compound & space group & case & theory & remark & result \\
\hline
CaSe2 & No. 140 & at T = 300 K & r2SCAN & - & lattice thermal conductivity (a) 3.5 W/(m K); lattice thermal conductivity (b) 3.5 W/(m K); lattice thermal conductivity (c) 2.8 W/(m K) \\
TaWNb2Si4P4 & No. 107 & - & PBEsol+DMFT & - & largest lasting moment of a d shell in the paramagnet 0.083 μB; largest instantaneous moment of a d shell 1.697 μB; mass enhancement of the quasiparticles 1.018 \\
InAlP2(110)/ScAs interface & - & - & r²SCAN with HSE06 band edges & this method failed a lab check: a barrier's change between two contacts on one III–V crystal; this method failed a lab check: a barrier's change between two nitrides or other such compounds on Si or Ge & electron barrier 1.04 eV; hole barrier 1.20 eV \\
Cr4Sn & No. 87 & - & PET-OMat-S (machine-learned potential) & - & lowest optical phonon at the zone centre (negative if imaginary) 155.4 cm⁻¹ \\
Rb3ZrSe3 & No. 12 & - & r²SCAN+rVV10 shifted to the HSE06 gap & - & computed onset above band gap 0.38 eV; onset of direct absorption at 10 per μm 3.23 eV; direct absorption at 589 nm 3.8 per μm; efficiency of an ideal solar cell 0.5 μm thick by direct absorption 22.3 % \\
TaPt2 & Immm & - & BLYP & doubtful: it includes the strain energy of another functional's geometry & energy of formation -0.7 eV per atom \\
C15H9NO4 & P-1 & - & r²SCAN+rVV10 shifted to the HSE06 gap & - & refractive index at 589 nm (at 27° from b) 1.58; refractive index at 589 nm (at 31° from a) 2.17; refractive index at 589 nm (at 24° from c) 3.20 \\
HfTi2S6 & No. 12 & - & HSE06 & - & computed band gap 0.9 eV \\
MgPt2Si2 & No. 12 & - & EV93 & - & density of states within about 0.2 eV of the Fermi level 0.275 states/eV per atom \\
Mn4Co8Ga3Ge & R-3m & - & r2SCAN & - & resistivity times mean free path along worst axis 18.6 ×10⁻¹⁶ Ω m²; spin polarisation of current 56 % \\
HfTiAg2 & No. 99 & - & PET-MAD-S 1.6 (machine-learned potential) & - & elastic constant C44 82.78 GPa; Poisson's ratio (Hill average) 0.329; longitudinal speed of sound in a polycrystal 4.335 km/s; transverse speed of sound in a polycrystal 2.189 km/s; elastic Debye temperature 277.9 K \\
Ag5BiSe5 & C2/m & - & r2SCAN & - & states at the Fermi level 0.37 per eV per atom \\
ScInS3 & No. 36 & S antisite on the In site (S_In), growth conditions giving the lowest defect formation energy & r²SCAN+rVV10 with HSE06 band edges & - & formation energy with Fermi level at valence band top (charge +3) 1.26 eV; formation energy with Fermi level at valence band top (charge +1) 0.53 eV; formation energy with Fermi level at valence band top (charge 0) 1.42 eV; formation energy with Fermi level at valence band top (charge -1) 2.55 eV \\
Ti4GaSiC2 & No. 187 & - & r2SCAN & - & mean Bader basin volume (Ti) 9.4 Å³; mean Bader basin volume (Ga) 21.8 Å³; mean Bader basin volume (Si) 20.8 Å³; mean Bader basin volume (C) 12.9 Å³ \\
SrSn2Se3 & No. 71 & - & PBEsol & - & hole mass (harmonic mean over directions) 0.126 m_e \\
InGa4P4As & Cm & (010) surface, 3.9 Å film & HSE06 & - & computed smallest direct gap 2.656 eV \\
GaHfS & P4/nmm & - & r2SCAN & - & reflectance (450 nm) 34 %; reflectance (550 nm) 42 %; reflectance (633 nm) 40 %; reflectance (650 nm) 41 % \\
Ba4Pd & No. 221 & - & r2SCAN & - & density 4.081 g/cm³; mean distance to the nearest neighbour 3.486 Å; lattice constant a 6.438 Å; mean distance from the Pd site to its 6 nearest neighbours 3.219 Å \\
Y2NiPdGe & No. 44 & - & PBEsol & - & volume 19 Å³ per atom \\
amorphous Ge15Se67Te18 & - & - & r2SCAN & a learned potential made the glass & static dielectric constant 11.913 \\
wolframite-type GaTaO4 & P2/c & O 1s core level & HSE06 & - & binding energy from the valence band top 526.62 eV \\
Hg2Ga4GeSiP8 & P2 & - & HSE06 & - & energy of formation -0.3 eV per atom \\
YGaSn & No. 109 & - & r2SCAN & - & unscreened plasma energy of free electrons 4.17 eV; least unscreened plasma energy over polarisations 3.89 eV; lowest plasmon 13.53 eV; plasmonic quality −ε1/ε2 at 633 nm 0.21; sunlight absorbed by an opaque piece 42 %; daylight through a 10 nm film 30 % \\
Ba2GeTe2Se2 & P21/m & - & r²SCAN with spin–orbit coupling & The undoped crystal's own electrons and holes change the coefficient by 10 μV/K or more up to 10¹⁸ per cm³ at 900 K, and the second set's often at heavier doping and lower temperature too. Those values hang on the gap, and on giving electrons and holes the same relaxation time. r2SCAN usually makes a gap too narrow. HSE06 gives these bands a gap of 1.42 eV & undoped Seebeck coefficient with scattering by density of states (600 K) 423 μV/K; undoped Seebeck coefficient with scattering by density of states (900 K) 190 μV/K \\